Ta2VCo6Ni3 in R3m, No. 160 / SevenNet-0 (machine-learned potential) / volume of the unit cell (hexagonal axes): 424.8 Å³ / number of atoms in the cell: 36 / volume per atom: 11.80 Å³
LiSc2Ni2CuSn2 in R3m, No. 160 / r2SCAN / cell volume (hexagonal axes, Z = 3): 373.2 Å³
V2WC3 in P-62c, No. 190 / PET-OMAD-S (machine-learned potential) / unit-cell volume (12 atoms): 113.0 Å³
SnGe2STe2 in P3m1, No. 156 / PET-MAD-S 1.6 (machine-learned potential) / volume of the unit cell: 164.4 Å³ / number of formula units Z: 1
AlB3N4 in P-4m2 / PBE / cell volume V: 56.13 Å³ / number of atoms in the cell: 8
Rb2TeI6 in Fm-3m / r2SCAN / unit-cell volume: 1631 Å³ / number of formula units Z: 4
K2SnO3 in Pnma, No. 62 / r2SCAN+rVV10 / unit-cell volume (24 atoms): 411.1 Å³
CaPdPtGe2 in P4/nmm, No. 129 / PBEsol / cell volume V (Z = 2): 185.2 Å³
WRu3 in Pm-3m, No. 221 / r2SCAN / unit cell volume: 56.31 Å³ / number of formula units Z: 1
Mg6Ag2Pd in P-3m1 / r2SCAN+SOC / conventional cell volume: 167.8 Å³ / number of formula units Z: 1 / volume per atom: 18.65 Å³
SiAs4Te8 in F-43m / r2SCAN+rVV10 / unit-cell volume: 1608 Å³ / number of atoms in the cell: 52 / volume per atom: 30.92 Å³
ferroelectric LiTaO3 in R3c / vdW-DF / unit-cell volume (hexagonal axes): 333.6 Å³ / number of formula units Z: 6
MgGeSbAs in C2, No. 5 / MACE-MPA-0 (machine-learned potential) / unit cell volume (16 atoms): 458.3 Å³
Y2Bi2NCl in P3m1, No. 156 / r2SCAN+rVV10 / volume of the unit cell: 294.5 Å³ / number of atoms in the cell: 12
Ta3Co3Rh2 in Amm2, No. 38 / TM / unit cell volume (Z = 2): 220.9 Å³
Li2TaNbO6 in R3 / SevenNet-0 (machine-learned potential) / volume of the conventional unit cell (hexagonal axes, 30 atoms): 329.7 Å³ / volume per atom: 10.99 Å³